r²SCAN+D3(BJ) gives rhombohedral ZnHfO₃ [R3c, rhombohedral] a unit cell volume (hexagonal axes) of 343.3 Å³ and a number of formula units Z of 6.
r²SCAN+SOC gives cubic LaYCd₂ [Fm3̄m, cubic] a cell volume V of 454.2 Å³, a number of formula units Z of 4 and a volume per atom of 28.39 Å³.
MACE-MPA-0 (machine-learned potential) predicts that zinc aluminate spinel [Fd3̄m, cubic] has a conventional cell volume of 547.0 Å³ and a number of formula units Z of 8.
DFT-LDA gives trigonal Ti₂MoCu₃ [P3m1, trigonal] a unit cell volume of 79.56 Å³ and a number of formula units Z of 1.
r2SCAN meta-GGA gives Sc2HfN3 [Immm] a volume of the unit cell (12 atoms) of 136.9 Å³.
MACE-MPA-0 (machine-learned potential) gives NiCo3B2 [Fmm2] a unit cell volume of 208.4 Å³ and a number of atoms in the cell of 24.
HSE06 hybrid DFT predicts that cubic La₃Y₂Al₃O₁₂ [Ia3̄d, cubic] has a volume of the unit cell (Z = 8) of 2178 Å³.
SevenNet-l3i5 (machine-learned potential) gives tetragonal WNi₂Cu [P4/mmm, tetragonal] a unit cell volume (Z = 1) of 49.44 Å³ and a volume per atom of 12.36 Å³.
GFN1-xTB (tight binding) gives monoclinic Ga₂AlInP₄ [Pm, monoclinic] a unit cell volume of 366.7 Å³ and a number of atoms in the cell of 16.
GGA-PBE gives trigonal Na₃SbO₃ [P3̄, trigonal] a cell volume (14 atoms) of 256.1 Å³ and a volume per atom of 18.29 Å³.
PET-MAD-S 1.6 (machine-learned potential) predicts that tetragonal Rh₄AuMg₃ [I4₁/amd, tetragonal] has a unit cell volume (Z = 4) of 477.7 Å³.
r2SCAN meta-GGA predicts that tetragonal HfZr₄C₄O [I4/mmm, tetragonal] has a volume of the unit cell (Z = 2) of 255.9 Å³.
r2SCAN meta-GGA predicts that tetragonal Li₂CuP₂ [I4̄m2, tetragonal] has a conventional cell volume (Z = 2) of 143.9 Å³ and a volume per atom of 14.39 Å³.
PET-OMat-S (machine-learned potential) predicts that monoclinic Ge₅Sn [P2₁, monoclinic] has a unit cell volume of 279.7 Å³ and a number of formula units Z of 2.
r²SCAN+rVV10 gives rhombohedral NaSn₂As₂ [R3̄m, rhombohedral] a cell volume (hexagonal axes) of 381.8 Å³ and a number of atoms in the cell of 15.
vdW-DF3-opt1 gives trigonal Mg₂Hg₂SSe₃ [P3m1, trigonal] a cell volume of 214.7 Å³, a number of formula units Z of 1 and a volume per atom of 26.83 Å³.